Q: What does r2SCAN+rVV10 give for triclinic C₁₀H₁₄CuN₄O₁₂ (P-1, triclinic)?
A: The effective density of valence states at 300 K is 7.9e+20 per cm³, the distance to the next valence band of its spin is 0.45 eV and the distance to the valence top of the other spin is 0.07 eV.

Task: estimate the DFT (r2SCAN) result for monoclinic HgK₃F₇ (Cm, monoclinic).
Answer: effective density of valence states at 300 K 4e+20 per cm³, distance to the next valence band of its spin 0.23 eV and distance to the valence top of the other spin 0.28 eV

Q: What does r2SCAN+rVV10 give for triclinic ReH₆Cl₁₂ (P-1, triclinic)?
A: The effective density of valence states at 300 K is 2.5e+20 per cm³, the distance to the next valence band of its spin is 1.06 eV and the distance to the valence top of the other spin is 1.07 eV.

Task: estimate the r2SCAN+U result for tetragonal MnAgF₄ (I4₁md, tetragonal).
Answer: effective density of valence states at 300 K 6.9e+19 per cm³, distance to the next valence band of its spin 0.27 eV and distance to the valence top of the other spin 0.35 eV

Q: What does DFT (r2SCAN) give for tetragonal MoPaDyO₆ (P4₂nm, tetragonal)?
A: The effective density of valence states at 300 K is 4.3e+20 per cm³, the distance to the next valence band of its spin is 0.00 eV and the distance to the valence top of the other spin is 2.28 eV.

Task: estimate the r2SCAN+U result for monoclinic MnCoO₃ (C2/m, monoclinic).
Answer: effective density of valence states at 300 K 2.3e+20 per cm³, distance to the next valence band of its spin 0.07 eV and distance to the valence top of the other spin 0.15 eV

Q: What does r2SCAN+U give for monoclinic Mn₂Mg₃Si₄O₁₄ (C2/c, monoclinic)?
A: The effective density of valence states at 300 K is 5.9e+20 per cm³, the distance to the next valence band of its spin is 0.00 eV and the distance to the valence top of the other spin is 0.57 eV.

Task: estimate the r2SCAN+rVV10 result for triclinic NpAgLi₂Cl₈ (P-1, triclinic).
Answer: effective density of valence states at 300 K 3e+20 per cm³, distance to the next valence band of its spin 0.04 eV and distance to the valence top of the other spin 0.10 eV

Q: What does DFT (r2SCAN) give for rhombohedral Na₈CmSi₆O₁₈ (R-3m, rhombohedral)?
A: The effective density of valence states at 300 K is 4e+20 per cm³, the distance to the next valence band of its spin is 0.00 eV and the distance to the valence top of the other spin is 0.52 eV.

Q: What does r2SCAN+U give for triclinic Co₃O₂F₄ (P-1, triclinic)?
A: The effective density of valence states at 300 K is 3.1e+20 per cm³, the distance to the next valence band of its spin is 0.24 eV and the distance to the valence top of the other spin is 0.06 eV.

Q: What does DFT (r2SCAN) give for AgCuCd2F8 (P-1)?
A: The effective density of valence states at 300 K is 8.7e+20 per cm³, the distance to the next valence band of its spin is 0.15 eV and the distance to the valence top of the other spin is 0.26 eV.

Q: What does r2SCAN+U give for rhombohedral InNi₂BiO₆ (R3, rhombohedral)?
A: The effective density of valence states at 300 K is 9.5e+20 per cm³, the distance to the next valence band of its spin is 0.00 eV and the distance to the valence top of the other spin is 0.01 eV.